Calculated properties

| Formula | Symmetry | Functional | Result |
|---|---|---|---|
| ZrNbCoSi2 | I-4m2 | DFT-r2SCAN | conventional cell volume (10 atoms) 159.2 Å³ |
| Hg<sub>2</sub>Th | #194 | DFT-r2SCAN | unit-cell volume (Z = 2) 155.3 Å³ |
| Cd7MgSe8 | P3m1 | DFT-PBE | unit-cell volume 476.2 Å³; number of atoms in the cell 16 |
| Ga<sub>2</sub>Mg<sub>2</sub>CaN<sub>4</sub> | #8 | DFT-r2SCAN | unit-cell volume (18 atoms) 224.6 Å³; volume per atom 12.48 Å³ |
| ZrYTe<sub>4</sub> | #10 | r2SCAN+rVV10 | cell volume V 196.0 Å³; number of atoms in the cell 6 |
| C15H12N2O | P-1 | r2SCAN+rVV10 | unit cell volume (60 atoms) 565.2 Å³; volume per atom 9.420 Å³ |
| CaO<sub>2</sub> | #15 | DFT-r2SCAN | unit cell volume 147.5 Å³; number of formula units Z 4 |
| GaRbF<sub>4</sub> | #123 | PET-MAD-S 1.6 (machine-learned potential) | unit cell volume (6 atoms) 91.94 Å³ |
| Cd2Hg2SSeTe2 | Cmm2 | Stillinger-Weber (force field) | conventional cell volume 478.9 Å³; number of formula units Z 2 |
| MoSnS<sub>3</sub>Te | #156 | r2SCAN+rVV10 | unit cell volume 139.6 Å³; number of atoms in the cell 6; volume per atom 23.27 Å³ |
| RbO<sub>3</sub>Br | #160 | DFT (LDA) | cell volume V (hexagonal axes) 242.5 Å³; number of formula units Z 3 |
| C<sub>4</sub>H<sub>5</sub>BrAtN<sub>3</sub> | #2 | rev-vdW-DF2 | conventional cell volume (28 atoms) 404.7 Å³ |
| Fe<sub>3</sub>Ti<sub>2</sub>Sc | #123 | DFT-r2SCAN | volume of the conventional unit cell 88.20 Å³; number of atoms in the cell 6 |
| Rh<sub>4</sub>Ti<sub>4</sub>AsP<sub>3</sub> | #215 | DFT-PBEsol | volume of the unit cell 188.9 Å³; number of formula units Z 1 |
| zincblende InSb | #216 | optB86b-vdW | conventional cell volume (Z = 4) 283.6 Å³; volume per atom 35.45 Å³ |
| SiSn | #119 | DFT-PBE | volume of the unit cell 87.70 Å³; number of formula units Z 2; volume per atom 21.92 Å³ |
| Sn<sub>2</sub>CaO<sub>5</sub> | #2 | DFT-r2SCAN | cell volume (16 atoms) 209.8 Å³; volume per atom 13.11 Å³ |
| InAlI4 | I-4 | DFT-HSE06 | volume of the conventional unit cell 617.4 Å³; number of formula units Z 2 |
| Pd<sub>3</sub>NiCo | #11 | DFT-r2SCAN | unit cell volume 134.3 Å³; number of formula units Z 2 |
| Ba5Ga2Bi5 | C2/m | r2SCAN+rVV10 | unit-cell volume (24 atoms) 888.5 Å³ |
| wurtzite ZnS | P63mc | CHGNet 0.3.0+D3(BJ) (machine-learned potential) | unit-cell volume 78.18 Å³; number of formula units Z 2 |
| Y<sub>2</sub>SrF<sub>8</sub> | #12 | DFT-r2SCAN | conventional cell volume (22 atoms) 290.3 Å³ |
| zinc-blende InP | F-43m | DFT-PBE | cell volume 211.7 Å³; number of formula units Z 4; volume per atom 26.46 Å³ |
| Sc<sub>2</sub>Hg<sub>2</sub>Cu<sub>2</sub>TeS<sub>5</sub> | #1 | PET-OMAD-S (machine-learned potential) | unit cell volume 276.4 Å³; number of atoms in the cell 12 |
| AlGaIn4Zr6 | I4/mmm | DFT-HSE06 | unit cell volume (Z = 2) 500.5 Å³ |
| YNa<sub>2</sub>KCl<sub>6</sub> | #146 | DFT-HSE06 | cell volume V (hexagonal axes, Z = 3) 864.7 Å³ |
| Tl<sub>6</sub>SeI<sub>4</sub> | #128 | r2SCAN0 | cell volume V (Z = 2) 863.7 Å³; volume per atom 39.26 Å³ |
| AlMnMg | #47 | DFT-PBEsol | unit cell volume (Z = 1) 54.40 Å³ |
| BiMgRb | #129 | DFT-PBEsol | unit cell volume 210.5 Å³; number of formula units Z 2 |
| CrTaC<sub>2</sub> | #123 | DFT-r2SCAN | unit cell volume 41.44 Å³; number of atoms in the cell 4; volume per atom 10.36 Å³ |
| MgKCsSe<sub>2</sub> | #119 | DFT-r2SCAN | cell volume V (10 atoms) 353.2 Å³ |
| LiSm2CuO2Se2 | P-4m2 | DFT-r2SCAN | cell volume V (8 atoms) 137.9 Å³ |